First-principles data

According to r2SCAN+D4, orthorhombic CuHgSeCl in Pmc2_1 has a unit cell volume of 385.4 Å³ and a number of formula units Z of 4.
According to PBEsol, Ca2AgPt3 in R-3m has a unit cell volume (hexagonal axes) of 339.2 Å³ and a number of formula units Z of 3.
At the PET-OMAD-S (machine-learned potential) level, tetragonal ScPS4 (scandium thiophosphate) in I-4 (remark: doubtful: it relaxed to a cell whose proportions differ from the given one's by over 8%) shows a cell volume (Z = 2) of 265.8 Å³ and a volume per atom of 22.15 Å³.
According to HSE06, RbNa2P in Pmmn has a cell volume (Z = 2) of 240.1 Å³.
According to r²SCAN, HfPdNiGa in F-43m has a unit cell volume of 239.5 Å³, a number of atoms in the cell of 16 and a volume per atom of 14.97 Å³.
At the PBEsol level, CsCl-type LiAg shows a unit cell volume (Z = 1) of 29.99 Å³.
According to r²SCAN, tetragonal Mn2RuSn in I-4m2 has a unit cell volume (Z = 2) of 123.4 Å³.
According to SCAN, rhombohedral BiInTe2 in R-3m has a unit cell volume (hexagonal axes, Z = 3) of 397.1 Å³.
At the SevenNet-0 (machine-learned potential) level, tetragonal Sr2BiTaO6 in I4/m shows a unit cell volume (20 atoms) of 303.7 Å³.
According to r²SCAN, tetragonal Ca2Ir4GaSi3 in P-4m2 has a unit cell volume of 169.7 Å³, a number of formula units Z of 1 and a volume per atom of 16.97 Å³.
At the PBEsol level, inverse Heusler Fe2CoSi shows a conventional cell volume (16 atoms) of 169.3 Å³.
At the r²SCAN level, tetragonal Mg4PdTl in I422 shows a conventional cell volume (12 atoms) of 253.5 Å³.
According to r2SCAN+rVV10, monoclinic KBiP2S6 in Pc has a conventional cell volume (20 atoms) of 469.4 Å³.
According to r²SCAN, orthorhombic YCo2Ga3 in Cmcm has a conventional cell volume of 374.9 Å³ and a number of atoms in the cell of 24.
According to r²SCAN, cubic EuHg in Pm-3m has a conventional cell volume of 57.46 Å³ and a number of formula units Z of 1.
At the r²SCAN level, tetragonal HoPd2Si2 in I4/mmm shows a unit cell volume (Z = 2) of 167.9 Å³.
At the PBE level, Nb2Rh in I4/mcm shows a volume of the unit cell (Z = 4) of 207.4 Å³ and a volume per atom of 17.28 Å³.
At the PBEsol level, BaSrCa2Zn4Sn4 in C2/m shows a cell volume (24 atoms) of 617.2 Å³.
At the MACE-MPA-0 (machine-learned potential) level, monoclinic K2HOCl in P2_1/m shows a unit-cell volume of 220.0 Å³ and a number of formula units Z of 2.
According to r2SCAN+U, orthorhombic Na2CoGeO4 in Pmn2_1 has a conventional cell volume of 212.6 Å³, a number of formula units Z of 2 and a volume per atom of 13.29 Å³.
At the LDA level, 3C-SiC in F-43m shows a unit cell volume of 81.48 Å³ and a number of formula units Z of 4.
According to r2SCAN+rVV10, Rb2ZrOS2 in Cmcm has a volume of the unit cell (24 atoms) of 662.2 Å³.
At the r²SCAN level, tetragonal PtNi2Si in I4/mcm shows a unit cell volume of 191.2 Å³, a number of atoms in the cell of 16 and a volume per atom of 11.95 Å³.
According to r²SCAN, tetragonal La2Pb5Sn3 in P4/mmm has a cell volume of 593.4 Å³ and a number of atoms in the cell of 20.
According to PBEsol, tetragonal Zr4W in I4/m has a cell volume of 206.9 Å³ and a number of formula units Z of 2.
According to HSE06, monoclinic ScAl7N8 in Cm has a volume of the unit cell (32 atoms) of 346.6 Å³ and a volume per atom of 10.83 Å³.
At the PBE level, BaSrHfSnO6 in F-43m shows a volume of the unit cell (40 atoms) of 578.7 Å³ and a volume per atom of 14.47 Å³.
At the r2SCAN+rVV10 level, orthorhombic Rb3Cu2Ge2Cl13 in Pmm2 shows a unit cell volume (Z = 1) of 495.2 Å³.
At the PBEsol level, monoclinic PdNiSi2 in P2_1/m shows a unit cell volume of 106.3 Å³ and a number of atoms in the cell of 8.
At the r²SCAN level, Co5Ge in R32 shows a unit-cell volume (hexagonal axes) of 199.3 Å³ and a number of formula units Z of 3.
At the PBEsol level, Ti3Sn in Pm-3m shows a unit cell volume of 70.12 Å³ and a number of formula units Z of 1.
At the HSE06 level, rhombohedral KScO2 in R-3m shows a cell volume V (hexagonal axes) of 164.0 Å³ and a number of formula units Z of 3.